[PBEsol+SOC] Co₃CuO (cobalt copper oxide) in Pm3̄m (remark: another spin order may be lower): net moment = 3.83 μB per formula unit
[PBE] Cs₂BiVO₄ (cesium bismuth vanadium oxide) in C2 (remark: another spin order may be lower): net moment = 2.0 μB per formula unit
[PBE] NdPt in Cmcm (remark: 4f moments left out): net moment = 0.00 μB per formula unit
[PBEsol] IrZnGa intermetallic in Fdd2: net moment = 0.00 μB per formula unit
[r²SCAN+rVV10] Ni₃Te₄ (nickel telluride) in C2/m: net moment = 0.00 μB per formula unit
[r2SCAN] Ca₄MgAl₂Si₃O₁₄ in P1: net moment = 0.00 μB per formula unit
[r2SCAN] BaMg₂Te₃ (barium magnesium telluride) in Cmcm: net moment = 0.00 μB per formula unit
[r²SCAN+rVV10] Y₂PtP₂S in P4/nmm: net moment = 0.00 μB per formula unit
[r2SCAN] LuRe₂ intermetallic in Fd3̄m: net moment = 0.00 μB per formula unit
[HSE06+D3] sodium hexachlorohafnate in R3̄: net moment = 0.00 μB per formula unit
[r²SCAN+rVV10] BaW₃N₆ (barium tungsten nitride) in P6₃/mcm (remark: the magnetic order is undecided): net moment = 2.26 μB per formula unit
[r2SCAN] CoTiF₆ (cobalt titanium fluoride) in R3̄: net moment = 0.00 μB per formula unit
[PBE+U] Mn₂Ni₂Nb₂O₉ (manganese nickel niobium oxide) in P3̄c1: net moment = 0.00 μB per formula unit
[PBEsol] Ca2NiO3F in P4/nmm (remark: another spin order may be lower): net moment = 0.97 μB per formula unit
[r2SCAN] PaPtSn in P-62m: net moment = 1.13 μB per formula unit
[r²SCAN+U] La₂AlVO₆ (lanthanum aluminum vanadium oxide) in P2₁/c: net moment = 0.00 μB per formula unit